Ga₃AlN₄ [No. 215], V_N, in the growth that favours it most | r2SCAN with HSE06 band edges | formation energy with Fermi level in mid gap 1.95 eV
spinel MgSc2Se4 [Fd-3m], Al on Mg's site, in the growth that favours it most | r2SCAN with HSE06 band edges | formation energy with Fermi level in mid gap -0.39 eV
K3NaTh2O6 [C2/c], interstitial O, in the growth that favours it most | r2SCAN with HSE06 band edges (remark: further charges may be stable) | formation energy with Fermi level in mid gap 1.28 eV
Li₆Nb₂O₇ [No. 2], V_O, site 2i at 0.0 0.48 0.23, in the growth that favours it most | r2SCAN with HSE06 band edges (remark: further charges may be stable; By its imaginary polar vibration the perfect crystal would distort at 0 K, and these numbers are for the undistorted form) | formation energy with Fermi level in mid gap 1.40 eV
SnGeTe₂ [No. 160], Hᵢ, in the growth that favours it most | r2SCAN+rVV10 with HSE06 band edges | formation energy with Fermi level in mid gap 0.77 eV
calcite-type scandium borate [No. 167], Si_B, in the growth that favours it most | r2SCAN with HSE06 band edges | formation energy with Fermi level in mid gap 1.28 eV
Hf₂N₂Se [No. 194], F_Se, in the growth that favours it most | r2SCAN with HSE06 band edges | formation energy with Fermi level in mid gap 0.33 eV
zincospiroffite (Zn₂Te₃O₈), Oᵢ, in the growth that favours it most | r2SCAN with HSE06 band edges (remark: further charges may be stable) | formation energy with Fermi level in mid gap 1.16 eV
AgCuHgSiS4 [I-4], N on S's site, in the growth that favours it most | r2SCAN with HSE06 band edges (remark: further charges may be stable) | formation energy with Fermi level in mid gap 2.82 eV
double perovskite Sr₂DyNbO₆, Hᵢ, in the growth that favours it most | r2SCAN with HSE06 band edges | formation energy with Fermi level in mid gap 0.46 eV
TiSn₉O₂₀ [No. 12], N_O, site 4i at 0.06 0 0.25, in the growth that favours it most | r2SCAN with HSE06 band edges (remark: further charges may be stable) | formation energy with Fermi level in mid gap 2.83 eV
GaAl4Sb5 [Imm2], Mg on Ga's site, in the growth that favours it most | r2SCAN+rVV10 with HSE06 band edges | formation energy with Fermi level in mid gap 0.17 eV
Ca₅Al₂Sb₆ [No. 55], Hᵢ, in the growth that favours it most | r2SCAN+rVV10 with HSE06 band edges (remark: further charges may be stable) | formation energy with Fermi level in mid gap 1.26 eV
sillenite Bi₁₂GeO₂₀, F_O, site 8c at 0.3 0.3 0.3, in the growth that favours it most | r2SCAN with HSE06 band edges | formation energy with Fermi level in mid gap -0.15 eV
GaAl₂P₃ [No. 9], Ga_Al, site 4a at 0.5 0.08 0.5, in the growth that favours it most | r2SCAN with HSE06 band edges | formation energy with Fermi level in mid gap 0.00 eV
NaY(PO₄)F [No. 12], Cl_O, site 4i at 0.24 0 0.99, in the growth that favours it most | r2SCAN with HSE06 band edges | formation energy with Fermi level in mid gap 2.66 eV